{"formula": "Ti3W2SbAs9", "sg": "C2/m", "xc": "r²SCAN", "total spin moment per formula unit [μB]": 0.00}
{"formula": "CuLu₂MnO₅", "sg": "P6̄m2, no. 187", "xc": "r²SCAN+U", "total spin moment per formula unit [μB]": 0.00}
{"formula": "CuAlTe2", "sg": "I-42d", "xc": "HSE06+D3", "total spin moment per formula unit [μB]": 0.00}
{"formula": "Mn₃O₃₂P₈Zn₉", "sg": "P1̄, no. 2", "xc": "r²SCAN+U", "total spin moment per formula unit [μB]": 5.00}